Task: estimate the r2SCAN+D3(BJ)-ATM result for monoclinic Au2 Cs1 F7 in C2/c.
Answer: conventional cell volume (40 atoms) 738.7 Å³

Task: estimate the PET-OMat-S+D3(BJ) (machine-learned potential) result for Janus SnSSe in P3m1.
Answer: conventional cell volume (Z = 1) 72.76 Å³ and volume per atom 24.25 Å³

Task: estimate the WC result for LaBi in P4/mmm.
Answer: conventional cell volume 62.06 Å³, number of formula units Z 1 and volume per atom 31.03 Å³

Task: estimate the r²SCAN result for Hf2Ti3Ir in P63/mmc.
Answer: conventional cell volume (12 atoms) 216.1 Å³

Q: What does PET-MAD-S 1.6 (machine-learned potential) give for hexagonal In2 P2 Sr1 in P6₃/mmc?
A: The conventional cell volume is 264.2 Å³, the number of atoms in the cell is 10 and the volume per atom is 26.42 Å³.

Task: estimate the r2SCAN+U result for orthorhombic Mn1 Ni1 O4 Tc1 in Imma.
Answer: conventional cell volume (Z = 4) 318.4 Å³ and volume per atom 11.37 Å³

Q: What does PET-MAD-S 1.6 (machine-learned potential) give for trigonal Cu2 S1 Se1 in P3m1?
A: The conventional cell volume (8 atoms) is 148.7 Å³ and the volume per atom is 18.59 Å³.

Task: estimate the HSE06 result for monoclinic Au4 Cd3 Zr2 in C2/m.
Answer: conventional cell volume (Z = 2) 349.4 Å³

Task: estimate the r2SCAN+rVV10 result for Na3LiW2O8 in P1.
Answer: conventional cell volume 166.9 Å³ and number of formula units Z 1

Task: estimate the r2SCAN+rVV10 result for GeH2I2 in C2/m.
Answer: conventional cell volume 279.2 Å³, number of formula units Z 2 and volume per atom 27.92 Å³

Task: estimate the PBE result for trigonal C3 Ge2 Pb5 in P3m1.
Answer: conventional cell volume (Z = 1) 240.1 Å³

Task: estimate the PET-OMat-S (machine-learned potential) result for Li2Ca2AsP in P-4m2.
Answer: conventional cell volume 142.3 Å³, number of formula units Z 1 and volume per atom 23.71 Å³

Q: What does PET-MAD-S 1.6 (machine-learned potential) give for rhombohedral Br1 F2 K1 in R3̄m?
A: The conventional cell volume (hexagonal axes) is 289.7 Å³, the number of formula units Z is 3 and the volume per atom is 24.14 Å³.

Q: What does r2SCAN+D3(BJ)-ATM give for MgScInGa in Pmmm?
A: The conventional cell volume (Z = 1) is 78.38 Å³.

Q: What does PET-OMat-S (machine-learned potential) give for orthorhombic As2 Ba3 Si2 in Immm?
A: The conventional cell volume is 430.4 Å³ and the number of formula units Z is 2.

Q: What does HISS+SOC give for tetragonal Au1 Hf1 Ti1 in P4/nmm?
A: The conventional cell volume is 110.5 Å³, the number of atoms in the cell is 6 and the volume per atom is 18.41 Å³.

Q: What does PBEsol give for tetragonal Hf4 N4 Sc1 in I4/m?
A: The conventional cell volume is 228.0 Å³ and the number of formula units Z is 2.

Q: What does MACE-MPA-0 (machine-learned potential) give for monoclinic Cr1 Fe4 in C2/m?
A: The conventional cell volume is 118.0 Å³, the number of formula units Z is 2 and the volume per atom is 11.80 Å³.

Task: estimate the r2SCAN+D3(BJ) result for rhombohedral Ag2 Mg1 Sc4 Zn1 in R3̄m.
Answer: conventional cell volume (hexagonal axes) 475.9 Å³ and number of atoms in the cell 24

Q: What does PBE+U give for hexagonal Ba3 Ni2 O9 W1 in P6₃/mmc?
A: The conventional cell volume (30 atoms) is 409.2 Å³.

Q: What does MACE-MPA-0 (machine-learned potential) give for hexagonal Ge1 Mn3 in P6₃/mmc?
A: The conventional cell volume is 94.96 Å³, the number of atoms in the cell is 8 and the volume per atom is 11.87 Å³.

Q: What does HSE06 give for rhombohedral Bi₂Te₃ in R3̄m?
A: The conventional cell volume (hexagonal axes) is 545.5 Å³, the number of atoms in the cell is 15 and the volume per atom is 36.37 Å³.

Q: What does PBEsol give for orthorhombic Co5 In6 Ni1 in Cmmm?
A: The conventional cell volume is 351.2 Å³ and the number of formula units Z is 2.

Task: estimate the r²SCAN result for tetragonal Ga1 Ge3 Ni4 Y2 in P4̄m2.
Answer: conventional cell volume 157.5 Å³, number of atoms in the cell 10 and volume per atom 15.75 Å³

Task: estimate the optB86b-vdW result for corundum-type V2O3 in R-3c.
Answer: conventional cell volume (hexagonal axes, Z = 6) 289.8 Å³

Task: estimate the r²SCAN result for rock-salt NpP.
Answer: conventional cell volume 185.5 Å³ and number of atoms in the cell 8

Task: estimate the HSE06 result for orthorhombic As1 Ga4 N2 Sb1 in Pmm2.
Answer: conventional cell volume (Z = 1) 148.0 Å³

Q: What does MACE-MPA-0 (machine-learned potential) give for hexagonal Ag1 Au1 Cd2 Mg2 in P6̄m2?
A: The conventional cell volume is 120.2 Å³ and the number of formula units Z is 1.

Q: What does r²SCAN give for Hf2VCrC3 in Cm?
A: The conventional cell volume (14 atoms) is 168.0 Å³ and the volume per atom is 12.00 Å³.

Q: What does PET-MAD-S 1.6 (machine-learned potential) give for trigonal Cs1 F6 Hg1 Li1 in P3̄1c?
A: The conventional cell volume is 334.9 Å³, the number of formula units Z is 2 and the volume per atom is 18.61 Å³.

Task: estimate the PBE result for tetragonal Mg4 Ni2 Sc3 in I4/mmm.
Answer: conventional cell volume (Z = 2) 358.7 Å³

Task: estimate the PBEsol result for triclinic Cd4 Mg2 S1 Se3 Te2 in P1.
Answer: conventional cell volume 346.1 Å³ and number of atoms in the cell 12